First-principles data

Task: estimate the r2SCAN + SOC result for holes in TbRuAsO in P4/nmm (remark: The undoped crystal's own electrons and holes change the coefficient by 10 μV/K or more up to 10²¹ per cm³ at 300 K, up to 10²¹ at 600 K and up to 10²¹ at 900 K, and the second set's often at heavier doping and lower temperature too. Those values hang on the overlap, and on giving electrons and holes the same relaxation time. r2SCAN can close a real gap. In the DFT code and without spin-orbit coupling, HSE06 gives these bands no gap).
Answer: thermopower at room temperature for a doping level of 1e+18 cm⁻³ 6 uV/K, thermopower at room temperature for a doping level of 1e+19 cm⁻³ 6 uV/K, thermopower at room temperature for a doping level of 1e+20 cm⁻³ 5 uV/K and thermopower at room temperature for a doping level of 1e+21 cm⁻³ 3 uV/K

Task: estimate the r2SCAN+D3(BJ) result for AlBiSb2S6 in R3m.
Answer: V/N 23.1 A^3/atom